compound & space group & theory & result \\
\hline
LaSn₂ & Cmmm & PET-OMAD-S (machine-learned potential) & unit cell volume (12 atoms) 329.9 Å³ \\
LaMgZn₂ & Amm2 & optPBE-vdW & unit cell volume 191.9 Å³; number of formula units Z 2; volume per atom 23.99 Å³ \\
BPSe₄ & I222 & r2SCAN+rVV10 & unit cell volume (Z = 2) 301.2 Å³ \\
CuAu-ordered CuInS₂ & P4̄m2 & r2SCAN & unit cell volume 84.88 Å³; number of formula units Z 1 \\
IrS2 & Pnma & r2SCAN+D4 & unit cell volume 399.4 Å³; number of atoms in the cell 24; volume per atom 16.64 Å³ \\
β′-MoO₃ & P2₁/c & r2SCAN+rVV10 & unit cell volume 408.3 Å³; number of formula units Z 8; volume per atom 12.76 Å³ \\
BeGa₂Te₂ & P3m1 & r2SCAN+rVV10 & unit cell volume (Z = 16) 2019 Å³ \\
rock-salt InP & Fm3̄m & PBEsol & unit cell volume 162.6 Å³; number of atoms in the cell 8; volume per atom 20.33 Å³ \\
TiCu₂Al & P4/mmm & LDA & unit cell volume (Z = 1) 52.25 Å³; volume per atom 13.06 Å³ \\
K₂HgCl₄ & C2/m & r2SCAN & unit cell volume 407.9 Å³; number of atoms in the cell 14 \\
HfAuGeSi & P4/nmm & r2SCAN & unit cell volume 138.3 Å³; number of formula units Z 2 \\
SrCaAsI & R3m & PET-OMAD-S (machine-learned potential) & unit cell volume (hexagonal axes, 12 atoms) 386.2 Å³ \\